formula  space group  case  method  remark  result
TmRuGa3  Pm-3m  -  r2SCAN  -  ε″ (interband, 0.5 eV) 42; ε″ (interband, 0.75 eV) 24; ε″ (interband, 1 eV) 18; ε″ (interband, 1.25 eV) 17; ε″ (interband, 1.5 eV) 21; ε″ (interband, 2 eV) 25
SrGeP2O8  C2/m, No. 12  -  r2SCAN  -  per-atom electron population of the occupied O(2p) states 5.1; occupied O 2p band center relative to the valence band maximum -2.87 eV
Ti7Ca2O16  R-3, No. 148  -  r2SCAN  -  elastic constant C11 323 GPa; elastic constant C12 151 GPa; elastic constant C13 144 GPa; elastic constant C33 359 GPa; elastic constant C44 121 GPa; elastic constant C14 1.2 GPa
Ga2NiTb  Cmcm, No. 63  -  r2SCAN  -  elastic shear modulus 53.3 GPa; elastic modulus (E) 136 GPa; Poisson's ratio ν 0.28; D_calc 8.63 g/cc; inverse volume compressibility 97.0 GPa; universal anisotropy 0.80
AlYSi  Cmcm, No. 63  -  r2SCAN + SOC  The undoped crystal's own electrons and holes change the coefficient by 10 μV/K or more up to 10²¹ per cm³ at 300 K, up to 10²¹ at 600 K and up to 10²¹ at 900 K, and the second set's often at heavier doping and lower temperature too. Those values hang on the overlap, and on giving electrons and holes the same relaxation time. r2SCAN can close a real gap  intrinsic a-axis conductivity normalised by the relaxation time τ at 300 K 510 ×10¹⁸ per Ω m s; intrinsic a-axis conductivity normalised by the relaxation time τ at 600 K 500 ×10¹⁸ per Ω m s; intrinsic a-axis conductivity normalised by the relaxation time τ at 900 K 500 ×10¹⁸ per Ω m s; undoped conductivity σ along lattice vector b divided by scattering time τ at 300 K 200 ×10¹⁸ per Ω m s; undoped conductivity σ along lattice vector b divided by scattering time τ at 600 K 200 ×10¹⁸ per Ω m s; undoped conductivity σ along lattice vector b divided by scattering time τ at 900 K 200 ×10¹⁸ per Ω m s
AlTl2F5  Cmcm, No. 63  hole carriers  r2SCAN + SOC  -  Seebeck coefficient S at T = 600 K and doping concentration 1e+18 cm⁻³ 632 μV K⁻¹; Seebeck coefficient S at T = 600 K and doping concentration 1e+19 cm⁻³ 434 μV K⁻¹; Seebeck coefficient S at T = 600 K and doping concentration 1e+20 cm⁻³ 244 μV K⁻¹; Seebeck coefficient S at T = 600 K and doping concentration 1e+21 cm⁻³ 101 μV K⁻¹
YBi2Cu2O4Te2  I4/mmm  -  r2SCAN+rVV10  -  minimum bismuth–oxygen bond distance d_min 2.23 Å; minimum yttrium–oxygen bond distance d_min 2.38 Å; minimum copper–tellurium bond distance d_min 2.59 Å
Cu4In3Sn3  P3m1  -  LAK  -  electronic density of states near the Fermi level (within about 0.2 eV) 0.265 states/eV per atom
Y3SbP2  P-3m1  -  r2SCAN  -  N_4d(E_F) of Y in states/(eV·Y atom) 0.18; N_5s(E_F) of Sb in states/(eV·Sb atom) 0.001; N_5p(E_F) of Sb in states/(eV·Sb atom) 0.28; N_3p(E_F) of P in states/(eV·P atom) 0.055
RuW2Ta2  I4/mmm, No. 139  -  HSE06  -  E_f -0.3 eV/atom
SrVO2(SeO3)F  Pbca  Cl on O's site, site 8c at 0.13 0.61 0.39, in the growth that favours it most  r2SCAN with HSE06 band edges  -  charge-state +1 formation energy (E_F at the VB maximum) -0.86 eV; charge-state 0 formation energy (E_F at the VB maximum) 2.23 eV; charge-state -1 formation energy (E_F at the VB maximum) 5.74 eV
β-lead dioxide  -  -  HSE06 + SOC  -  intrinsic Seebeck coefficient along the a axis at 300 K -25 μV K⁻¹; intrinsic Seebeck coefficient along the a axis at 600 K -4 μV K⁻¹; intrinsic Seebeck coefficient along the a axis at 900 K -2 μV K⁻¹; intrinsic c-axis thermopower at 300 K -115 μV K⁻¹; intrinsic c-axis thermopower at 600 K -86 μV K⁻¹; intrinsic c-axis thermopower at 900 K -76 μV K⁻¹
HgAcCsS3  P21/m, No. 11  -  r2SCAN+rVV10  -  minimum mercury–sulfur bond distance d_min 2.47 Å; minimum actinium–sulfur bond distance d_min 2.94 Å; minimum cesium–sulfur bond distance d_min 3.56 Å
In2GeS  I-42d, No. 122  -  G0W0@r2SCAN (with r2SCAN's spin-orbit coupling added)  -  calculated min. direct gap (G0W0, incl. SOC) 0.53 eV; calculated G₀W₀+SOC gap difference E_g(direct) − E_g(fundamental) 0.00 eV
LiH (100) covered by HfSi (001)  -  -  r2SCAN+rVV10 with HSE06 band edges  this method failed a lab check: a barrier's change between two metals on one substrate  φ_Bn 1.41 eV; φ_Bp 2.56 eV
a-SiO2/(Ho,Tc)O_x/a-HfO2 (Ho:Tc = 50:50 in the interlayer)  -  -  r2SCAN  a learned potential made the glass  thickness added by the inserted layer 4.18 Å; E_form per cation w.r.t. crystalline oxide -0.198 eV